First-principles data

1. MgCd3Te4 (Amm2), Al on Mg's site, in the growth that favours it most: r2SCAN+rVV10 with HSE06 band edges defect formation energy E^f for a mid-gap Fermi level -0.05 eV
2. MgBi2HfO6 (R3), +3% shear strain between [11-20] and [0001]: r2SCAN lowest optical phonon frequency at Γ (imaginary shown as negative) 61.55 1/cm
3. ordered NbW0.25Mo0.75 (P4/mmm): PBEsol lowest optical phonon frequency at Γ (imaginary shown as negative) 61.22 1/cm, e-ph resistivity at room temperature (I ∥ ab) 4.291 μΩ cm, phonon-limited resistivity along the c axis at room temperature 4.936 μΩ cm, electron-phonon coupling constant λ 0.276, mean free path of electrons at room temperature 15.62 nm
4. NbKTe2 (Cm): r2SCAN+rVV10 volume 29.0 Å3/atom